According to r2SCAN, Sr$_{3}$Lu$_{4}$O$_{9}$ (R3, No. 146) has a Pugh's ductility index (B/G) of 2.22, a v$_{l}$ of 5.21 km/s, a speed of sound (transverse waves) of 2.77 km/s, an average elastic wave velocity v$_{m}$ of 3.09 km/s, a Debye temperature of 371 K and a minimum lattice contribution to the thermal conductivity of 0.97 W m-1 K-1.
At the r2SCAN level, K4TlF5 (I4) shows a mean atomic volume of 19.4 Å³ per atom.
According to r²SCAN with spin–orbit coupling, LaY(AsO$_{4}$)$_{2}$ (I$\bar{4}$, No. 82) has a valence-band spin splitting Δ$_{v}$ of 0.00 meV and a magnitude of the conduction-band spin splitting of 0.00 meV.
According to HSE06, Na11Zn2O8 (Pmm2) has a calculated direct band gap of 0.51 eV.
According to LDA, HfAu$_{5}$ (C2/m, No. 12) (remark: doubtful: it includes the strain energy of another functional's geometry) has a formation energy of -0.31 eV per atom.
According to r2SCAN, CaLaPt$_{8}$Ga$_{2}$ (P6/mmm, No. 191) has a maximum ρλ over the transport axes of 20.8 ×10⁻¹⁶ Ω m².
According to r2SCAN, strontium orthosilicate (Sr$_{2}$SiO$_{4}$) (Fddd, No. 70) has a frequency of the most intense IR-active phonon of 872 cm^-1, an absolute infrared intensity of the most intense band of 829 km/mol, a combined IR intensity of all vibrational modes of 4082 km/mol and a highest polar LO phonon frequency of 969 cm^-1.
According to r2SCAN, Li$_{4}$Au$_{2}$InSn (I$\bar{4}$2d, No. 122) has a net spin moment of 0.00 μ_B/atom.
At the r²SCAN+rVV10 level, Y$_{6}$As$_{5}$ (C2/m, No. 12) shows a N_4d(E$_{F}$) of Y in states/(eV·Y atom) of 0.39, a N_4s(E$_{F}$) of As in states/(eV·As atom) of 0.001 and a N_4p(E$_{F}$) of As in states/(eV·As atom) of 0.041.
According to r2SCAN, La$_{3}$Zn$_{4}$Al$_{4}$ (Immm, No. 71) has a modulus of rigidity (G) of 42.5 GPa, a modulus of elasticity of 106 GPa, a Poisson coefficient of 0.24, a D$_{calc}$ of 5.32 g/cm3, a bulk modulus under hydrostatic loading of 68.3 GPa and a universal anisotropy factor A$_{U}$ of 0.54.
According to HSE06, a (100) slab of KGdTe$_{4}$ (P4/nbm, No. 125) (slab thickness = 10.1 Å) has a calculated VBM–CBM gap of 1.49 eV.
At the PBEsol level, Na$_{2}$InAlS$_{4}$ (I$\bar{4}$, No. 82) shows a minimum optical phonon frequency ω$_{min}$ at the Γ point (imaginary modes negative) of 84.66 cm^-1, a direction-averaged optical dielectric constant of 4.429, a n$_{∞}$ (orientational average) of 2.104 and an optical anisotropy Δn (n$_{e}$ − n$_{o}$) of 0.009.
At the r2SCAN level, KEuP$_{4}$O$_{12}$ (P2$_{1}$, No. 4) shows a site-projected magnetic moment of Eu of 5.94 Bohr magnetons.
At the r²SCAN+U level, orthorhombic perovskite lutetium cobaltite shows a K$_{0}$ of 230 GPa.
According to r²SCAN+rVV10 and r²SCAN, Cu2WSe4 (P-42m) has an electron Fröhlich parameter α$_{e}$ of 0.202, a polaron binding energy for electrons of 4.7 meV, a conduction-band polaron mass of 0.94 m₀, a Fröhlich α (holes) of 0.222, a hole-polaron binding energy E$_{b}$ of 5.0 meV and an effective mass of the hole polaron of 1.3 m₀.
At the r²SCAN with spin–orbit coupling level, C$_{34}$H$_{32}$N$_{2}$S$_{2}$ (P$\bar{1}$, No. 2) shows a valence-band spin splitting Δ$_{v}$ of 0.00 meV, a spin-splitting coefficient α$_{VB}$ of 0.00 eV Å, a magnitude of the conduction-band spin splitting of 0.00 meV and a linear spin-splitting coefficient of the conduction band of 0.00 eV Å.
According to r2SCAN, SmMg2H7 (P41212) (at 300 K) has a third-order anharmonic force in classically sampled thermal configurations as a percent of the harmonic force of 19, a Γ$_{4ph}$ as a percentage of Γ$_{total}$ for heat-carrying phonons of 14 and a tunnelling contribution as a percentage of thermal conductivity of 31.
According to HSE06, ZnNiGeO$_{4}$ (Cmcm, No. 63) has a calculated direct band gap of 3.71 eV.
According to HSE06, Sr$_{2}$RhRuO$_{8}$ (P1, No. 1) has a largest sphere-integrated Rh moment magnitude of 0.87 Bohr magnetons, a largest sphere-integrated Ru moment magnitude of 0.41 Bohr magnetons and a largest sphere-integrated O moment magnitude of 0.38 Bohr magnetons.
At the HSE06 level, a (01$\bar{1}$2) slab of α-silver gallium oxide (R$\bar{3}$m, No. 166) (O termination above AgGa, from the bulk band edges) shows a surface electron affinity (EA) of 4.29 eV.
At the r2SCAN level, Y$_{4}$SnN$_{3}$ (P6$_{3}$/mmc, No. 194) shows a spectral width of the hyperbolic regime of 0.00 eV and an average imaginary part of the interband relative permittivity (800–2500 nm) of 24.
According to r²SCANh, hcp Mg (P63/mmc) has a K$_{0}$ of 40 GPa. Experimentally, it has a bulk modulus of 35.6 GPa (hcp, 298 K, annealed).
At the r2SCAN level, Rh2SnAs (P21/c) shows a modulus of rigidity (G) of 71 GPa and a modulus of elasticity of 186 GPa.
At the r2SCAN level, a (111) slab of NaCl-type protactinium nitride (N termination above Pa) shows a work function Φ of 4.44 eV.
At the HSE06 level, CdSbP (P4$_{1}$2$_{1}$2, No. 92) shows a calculated direct band gap of 1.30 eV, a D$_{calc}$ of 5.03 g/cm3 and an energy above the convex hull of competing phases of 75 meV/atom.
At the r2SCAN level, Ti$_{2}$Cu$_{4}$Zn (Immm, No. 71) shows a magnitude of the Zn quadrupole coupling constant of 11.8 MHz and a highest pure quadrupole resonance frequency of zinc of 3.22 MHz.
At the r2SCAN level, Hf$_{2}$WAl (P4/mmm, No. 123) shows a plasma frequency of 4.28 eV, a v$_{F}$,rms of 5.30 ×10⁵ m/s, a bulk resistivity × electron mean free path of 14.6 ×10⁻¹⁶ Ω m², a minimum plasma frequency of 3.40 eV, a highest plasma frequency ω$_{p}$ in any direction of 4.66 eV and a resistivity × MFP along the best axis of 12.4 ×10⁻¹⁶ Ω m².
According to r²SCAN+rVV10, K$_{3}$Re$_{2}$OBr$_{10}$ (I422, No. 97) has an n-type DOS effective mass of 8.1 m₀, a N$_{C}$ (300 K) of 5.8e+20 cm⁻³, an energy offset of the next same-spin conduction band of 0.30 eV, a m$_{h}$ of 16 m₀, a density of states effective mass of holes of 7.8 m₀ and a 300 K effective density of valence-band states N$_{V}$ of 5.4e+20 cm⁻³.
According to r2SCAN, KTlCu4Nb2S8 (Pm) (+2% biaxial strain in the (100) plane) has a unit-cell parameter a of 5.499 Å, a b of 7.576 Å, a c of 9.744 Å, a D$_{calc}$ of 4.014 g/cm3, an average nearest-neighbor distance of 2.430 Å and a shortest center-to-vertex distance in the Nb coordination polyhedron of 2.283 Å.
At the HSE06 level, germanium(IV) sulfide (GeS$_{2}$) (I$\bar{4}$2d, No. 122) (under uniaxial strain of +1.5% in the [001] direction) shows a calculated VBM–CBM gap of 3.78 eV. As measured, unstrained GeS2 (amorphous, glass) has an optical gap of 3.2 eV (approximate).
According to PBEsol, Al2Zr2TeSe (P4mm) (+1% biaxial strain in the (110) plane) has a calculated VBM–CBM gap of 0.00 eV.
At the r2SCAN level, Hf$_{3}$PtC (Cmcm, No. 63) shows a formation energy of -0.99 eV per atom.